compound  symmetry  functional  result
Au2 Rb2 Te4 Th1  C2/m  r2SCAN  conventional cell volume 659.3 Å³; number of formula units Z 2; volume per atom 36.63 Å³
Cr2 O6 Re1  P42/mnm  r2SCAN+U  conventional cell volume 184.9 Å³; number of formula units Z 2
Cs1 I6 K2 Sb1  R3  r2SCAN+rVV10  conventional cell volume (hexagonal axes) 1466 Å³; number of atoms in the cell 30
GdIn3  Pm-3m  r2SCAN  conventional cell volume (Z = 1) 99.36 Å³; volume per atom 24.84 Å³
AlGaN2  P4/mmm  PBEsol  conventional cell volume (4 atoms) 35.54 Å³
As1 Ga7 N2 P4  R3m  PBEsol  conventional cell volume (hexagonal axes, Z = 3) 750.6 Å³
Ba1 Br8 Pb2 Sr1  P-1  r2SCAN+rVV10  conventional cell volume 444.1 Å³; number of atoms in the cell 12; volume per atom 37.01 Å³
As1 Au2 Ba4 P1  P2/m  r2SCAN  conventional cell volume 299.4 Å³; number of atoms in the cell 8
Ni1 Rh1 V6  Pm-3  PBEsol  conventional cell volume (Z = 1) 101.6 Å³
BaSi2  P4332  LDA  conventional cell volume (Z = 4) 291.3 Å³
1T-tin diselenide  P-3m1  LDA  conventional cell volume (Z = 1) 73.34 Å³
HfPt8  I4/mmm  PET-MAD-S 1.6 (machine-learned potential)  conventional cell volume (Z = 2) 282.5 Å³
Lu2 S1 Se2  Immm  rev-vdW-DF2  conventional cell volume 255.2 Å³; number of formula units Z 2
Mn6 Ni16 P7  Fm-3m  r2SCAN  conventional cell volume (Z = 4) 1300 Å³
O4 Ti3 Zr5  Cm  SevenNet-l3i5 (machine-learned potential)  conventional cell volume 345.6 Å³; number of formula units Z 2
Ag1 Fr3 K2 Sb2  R-3m  r2SCAN+rVV10  conventional cell volume (hexagonal axes) 1004 Å³; number of atoms in the cell 24